Task: estimate the PBE result for SrAl2HfO6 (space group R32).
Answer: volume of the unit cell (hexagonal axes, Z = 3) 314.3 Å³

Task: estimate the r²SCAN+rVV10 result for AgAs₃Sn₂ (space group #9).
Answer: volume of the unit cell (24 atoms) 658.3 Å³ and volume per atom 27.43 Å³

Task: estimate the r2SCAN result for Er₄P₃Te (space group #194).
Answer: volume of the unit cell (Z = 2) 374.9 Å³

Q: What does r2SCAN give for C₄O₁₂Pb₃Sn (space group #160)?
A: The volume of the unit cell (hexagonal axes, 60 atoms) is 795.0 Å³.

Task: estimate the MACE-MPA-0 (machine-learned potential) result for cubic perovskite cesium cadmium trichloride.
Answer: volume of the unit cell 152.6 Å³ and number of atoms in the cell 5

Task: estimate the r2SCAN result for BiMg₄NSn (space group #63).
Answer: volume of the unit cell 559.4 Å³ and number of formula units Z 4

Task: estimate the r²SCANh result for ReCl₃ (trirhenium nonachloride) (space group #166).
Answer: volume of the unit cell (hexagonal axes) 1988 Å³ and number of formula units Z 18

Task: estimate the r2SCAN result for Pt3Ag (space group I4/mmm).
Answer: volume of the unit cell 125.3 Å³ and number of atoms in the cell 8

Q: What does PET-OMAD-S (machine-learned potential) give for NbRuMo4 (space group Cmm2)?
A: The volume of the unit cell is 184.3 Å³, the number of formula units Z is 2 and the volume per atom is 15.36 Å³.

Task: estimate the WC result for B1 silver monobromide.
Answer: volume of the unit cell 183.1 Å³, number of atoms in the cell 8 and volume per atom 22.88 Å³

Task: estimate the PET-OMat-S (machine-learned potential) result for C40 CrSi2 (space group P6222).
Answer: volume of the unit cell (9 atoms) 106.9 Å³

Task: estimate the rev-vdW-DF2 result for BTe (space group #164).
Answer: volume of the unit cell 84.03 Å³ and number of atoms in the cell 4

Task: estimate the r2SCAN result for Nd₂Sn₂O₇ (neodymium tin oxide) (space group #227).
Answer: volume of the unit cell 1196 Å³, number of formula units Z 8 and volume per atom 13.59 Å³

Task: estimate the PBEsol result for GeSc₂Se₂Te₂ (space group #119).
Answer: volume of the unit cell (Z = 2) 358.3 Å³

Q: What does PBEsol give for CCrV (space group #18)?
A: The volume of the unit cell is 120.1 Å³ and the number of atoms in the cell is 12.

Q: What does r2SCAN give for CdNaS₃Sb (space group #15)?
A: The volume of the unit cell (Z = 8) is 1132 Å³.